Calculated properties

[HSE06] BiGaTe in Cm, Br substitutional on Te (Br_Te), at (0.25, 0, 0.68), Wyckoff 2a (remark: further charges may be stable): transition level above valence band (+1/-1) = 1.40 eV, transition level below conduction band (+1/-1) = 0.10 eV
[HSE06] GaAlP2 in P-4m2, P interstitial (P_i) (remark: further charges may be stable): transition level above valence band (+1/-1) = 1.35 eV, transition level below conduction band (+1/-1) = 0.93 eV
[HSE06] NaBa3TaO6 in R-3c, Na on Ba's site (remark: further charges may be stable): transition level above valence band (+1/-1) = 0.82 eV, transition level below conduction band (+1/-1) = 4.10 eV
[DD-RSH-CAM] Cd3SeS2 in Fdd2, Li substitutional on Cd (Li_Cd), Wyckoff 16b, (x, y, z) = (0.01, 0.42, 0.51) (remark: further charges may be stable): transition level above valence band (+1/-1) = 0.59 eV, transition level below conduction band (+1/-1) = 1.84 eV